Computed values

[r²SCAN] monoclinic Ca3Si4P6 (P21/m, No. 11): cell volume V = 547.6 Å³, number of atoms in the cell = 26
[r²SCAN] Ti3Mo3CN5 (P3m1): cell volume V (12 atoms) = 118.7 Å³
[r²SCAN] Sr2CaO3 (Fddd): cell volume V (Z = 16) = 1539 Å³, volume per atom = 16.03 Å³
[r²SCAN] CsGaH4 (P42/nmc): cell volume V (Z = 2) = 241.6 Å³
[r²SCAN] tetragonal In2PSb (P-4m2, No. 115): cell volume V = 120.9 Å³, number of atoms in the cell = 4
[r²SCAN] tetragonal cobalt silicide (Co4Si) (I4/m, No. 87): cell volume V = 108.2 Å³, number of formula units Z = 2
[PET-MAD-S 1.6 (machine-learned potential)] tetragonal Ba2Au6SiGe (P4mm, No. 99): cell volume V = 232.6 Å³, number of atoms in the cell = 10
[r2SCAN+U] monoclinic barium nickel indium oxide (BaNiInO4) (P2/m, No. 10): cell volume V = 127.8 Å³, number of atoms in the cell = 7